Computed values

formula	symmetry	functional	PBEsol specific heat at constant pressure at room temperature [J/(mol K)]	observed
ZnCu	Pnma, orthorhombic	PBEsol, quasi-harmonic to first order, at constant pressure	49.6	ZnCu (Pm-3m): heat capacity 49.2 J/(mol K) (298 K)
Zn7Mo	Fm-3m, cubic	PBEsol, quasi-harmonic to first order, at constant pressure, with the electrons' part, if any	197.6	-
Be2NbB2	I4/mmm, tetragonal	PBEsol, quasi-harmonic to first order, at constant pressure	82.5	-
niobium tin carbide MAX phase (Nb2SnC)	P6_3/mmc, hexagonal	PBEsol, quasi-harmonic to first order, at constant pressure	86.0	-
Pb2TlYb2	Cmmm, orthorhombic	PBEsol, quasi-harmonic to first order, at constant pressure, with the electrons' part, if any	132.0	-
ScLa3O	Pm-3m, cubic	PBEsol, quasi-harmonic to first order, at constant pressure, with the electrons' part, if any	122.5	-
Th5La3P8	C2/m, monoclinic	PBEsol, quasi-harmonic to first order, at constant pressure, with the electrons' part, if any	381	-
ScNaO2	Fd-3m, cubic	PBEsol, quasi-harmonic to first order, at constant pressure, with the electrons' part, if any	82.4	-
SnSrSiO5	C2/c, monoclinic	PBEsol, quasi-harmonic to first order, at constant pressure	145.6	-
Mo3Cs2As3	P-6m2, hexagonal	PBEsol, quasi-harmonic to first order, at constant pressure, with the electrons' part, if any	197.6	-
Tc2TiPa	Fm-3m, cubic	PBEsol, quasi-harmonic to first order, at constant pressure	99.6	-
Nb2ZrGeC2	P6_3/mmc, hexagonal	PBEsol, quasi-harmonic to first order, at constant pressure, with the electrons' part, if any	123.6	-